Calculated properties

Formula; Symmetry; Method; Result
rock-salt aluminium antimonide; -; WC; volume of the unit cell (Z = 4) 185.2 Å³
BiCrSnO5; C2/m; PBE+U; "unit cell volume (Z = 4) 497.9 Å³; volume per atom 15.56 Å³"
LaYAl2O6; P-3m1; SevenNet-0 (machine-learned potential); "unit-cell volume (10 atoms) 129.2 Å³; volume per atom 12.92 Å³"
Sn3S2Se4; R3; PET-OMat-S+D3(BJ) (machine-learned potential); "volume of the conventional unit cell (hexagonal axes) 667.9 Å³; number of formula units Z 3; volume per atom 24.74 Å³"
Mg2Ga2S5; P-3m1; vdW-DF3-opt2; unit cell volume (Z = 1) 181.0 Å³
ZrTa2C3; Cmcm; PET-OMat-S (machine-learned potential); "cell volume V 281.9 Å³; number of atoms in the cell 24; volume per atom 11.74 Å³"
Ta2Nb2MoRuN6; P-6; GGA-PBE; "volume of the conventional unit cell (12 atoms) 138.0 Å³; volume per atom 11.50 Å³"
HfCu4Be; R3m; r²SCAN; "volume of the unit cell (hexagonal axes, Z = 3) 223.2 Å³; volume per atom 12.40 Å³"
HfZr2TiO8; Amm2; r²SCAN; "unit cell volume 262.2 Å³; number of formula units Z 2"
LaCu2BiO2Se2; P4mm; HSE; cell volume V (Z = 1) 142.2 Å³
Ba2WAlO6; Fm-3m; DFT-LDA; conventional cell volume (Z = 4) 482.3 Å³
MnFeCo3Ni2Pd; C2/c; r²SCAN; "unit cell volume 381.1 Å³; number of formula units Z 4"